Formula & Symmetry & Functional & Result \\
\hline
Rh$_3$W & No. 59 & r2SCAN & ΔE$_{hull}$ 12 meV/atom; atomization energy per atom 6.34 eV atom⁻¹; DOS(E$_F$) 0.85 per eV per atom; bare linear specific-heat coefficient γ$_b$ 8.00 mJ/(mol K²); D$_{calc}$ 14.53 g/cc; DFT+SOC formation energy -0.260 eV atom⁻¹ \\
AuCZr$_2$ & No. 63 & r2SCAN & ΔE$_{hull}$ 0.0 meV/atom; atomization energy per atom 6.44 eV atom⁻¹; DOS(E$_F$) 0.61 per eV per atom; bare linear specific-heat coefficient γ$_b$ 5.80 mJ/(mol K²); D$_{calc}$ 9.76 g/cc; DFT+SOC formation energy -0.850 eV atom⁻¹ \\
Mg4Ga3 & P63/m & r2SCAN & ΔE$_{hull}$ 99 meV/atom; atomization energy per atom 2.26 eV atom⁻¹; DOS(E$_F$) 0.37 per eV per atom; bare linear specific-heat coefficient γ$_b$ 6.02 mJ/(mol K²); D$_{calc}$ 3.74 g/cc \\
Ca6La2Mn7CrO24 & P-1 & r²SCAN+U & ΔE$_{hull}$ 10 meV/atom; DOS(E$_F$) 0.07 per eV per atom; bare linear specific-heat coefficient γ$_b$ 6.8 mJ/(mol K²); D$_{calc}$ 5.16 g/cc \\
CaPdTe & No. 186 & r2SCAN & ΔE$_{hull}$ 79 meV/atom; atomization energy per atom 4.02 eV atom⁻¹; DOS(E$_F$) 0.004 per eV per atom; bare linear specific-heat coefficient γ$_b$ 0.027 mJ/(mol K²); D$_{calc}$ 6.30 g/cc; DFT+SOC formation energy -1.194 eV atom⁻¹ \\
Cu$_5$Zn$_{12}$Zr$_2$ & No. 166 & r2SCAN & ΔE$_{hull}$ 13 meV/atom; atomization energy per atom 2.75 eV atom⁻¹; DOS(E$_F$) 0.36 per eV per atom; bare linear specific-heat coefficient γ$_b$ 16.1 mJ/(mol K²); D$_{calc}$ 7.99 g/cc \\
Ba$_2$Pt$_4$RhSb$_3$ & No. 115 & r2SCAN & ΔE$_{hull}$ 95 meV/atom; atomization energy per atom 4.71 eV atom⁻¹; DOS(E$_F$) 0.58 per eV per atom; bare linear specific-heat coefficient γ$_b$ 13.7 mJ/(mol K²); D$_{calc}$ 10.84 g/cc; DFT+SOC formation energy -0.694 eV atom⁻¹ \\
BaCu$_2$P$_2$Yb & No. 164 & r2SCAN & ΔE$_{hull}$ 0.0 meV/atom; atomization energy per atom 4.08 eV atom⁻¹; DOS(E$_F$) 0.70 per eV per atom; bare linear specific-heat coefficient γ$_b$ 9.96 mJ/(mol K²); D$_{calc}$ 6.84 g/cc; DFT+SOC formation energy -0.977 eV atom⁻¹ \\
Nb5Cu & Cmmm & r2SCAN & ΔE$_{hull}$ 71 meV/atom; atomization energy per atom 5.94 eV atom⁻¹; DOS(E$_F$) 1.04 per eV per atom; bare linear specific-heat coefficient γ$_b$ 14.76 mJ/(mol K²); D$_{calc}$ 8.59 g/cc \\
Ni$_2$VZn & No. 225 & r2SCAN & ΔE$_{hull}$ 50 meV/atom; atomization energy per atom 4.04 eV atom⁻¹; DOS(E$_F$) 0.75 per eV per atom; bare linear specific-heat coefficient γ$_b$ 7.08 mJ/(mol K²); D$_{calc}$ 8.28 g/cc \\
InZr4S8 & R-3m & r²SCAN+rVV10 & ΔE$_{hull}$ 26 meV/atom; atomization energy per atom 5.58 eV atom⁻¹; DOS(E$_F$) 0.30 per eV per atom; bare linear specific-heat coefficient γ$_b$ 9.1 mJ/(mol K²); D$_{calc}$ 3.78 g/cc \\
CrGa$_2$Ti$_5$ & No. 115 & r2SCAN & ΔE$_{hull}$ 63 meV/atom; atomization energy per atom 4.36 eV atom⁻¹; DOS(E$_F$) 0.89 per eV per atom; bare linear specific-heat coefficient γ$_b$ 16.80 mJ/(mol K²); D$_{calc}$ 5.64 g/cc \\
Sc2HfAlN & P4/mmm & r2SCAN & ΔE$_{hull}$ 63 meV/atom; atomization energy per atom 5.64 eV atom⁻¹; DOS(E$_F$) 0.49 per eV per atom; bare linear specific-heat coefficient γ$_b$ 5.80 mJ/(mol K²); D$_{calc}$ 6.08 g/cc; DFT+SOC formation energy -1.084 eV atom⁻¹ \\
K$_2$PaScSe$_4$ & No. 10 & r²SCAN+rVV10 & ΔE$_{hull}$ 33 meV/atom; atomization energy per atom 4.67 eV atom⁻¹; DOS(E$_F$) 0.38 per eV per atom; bare linear specific-heat coefficient γ$_b$ 7.12 mJ/(mol K²); D$_{calc}$ 5.07 g/cc; DFT+SOC formation energy -1.705 eV atom⁻¹ \\
AuBiCu$_4$ & No. 216 & r2SCAN & ΔE$_{hull}$ 151 meV/atom; atomization energy per atom 3.42 eV atom⁻¹; DOS(E$_F$) 0.24 per eV per atom; bare linear specific-heat coefficient γ$_b$ 3.36 mJ/(mol K²); D$_{calc}$ 12.18 g/cc; DFT+SOC formation energy 0.156 eV atom⁻¹ \\
Al$_2$HfRu$_3$ & No. 123 & r2SCAN & ΔE$_{hull}$ 28 meV/atom; atomization energy per atom 6.15 eV atom⁻¹; DOS(E$_F$) 0.64 per eV per atom; bare linear specific-heat coefficient γ$_b$ 9.00 mJ/(mol K²); D$_{calc}$ 10.21 g/cc; DFT+SOC formation energy -0.749 eV atom⁻¹ \\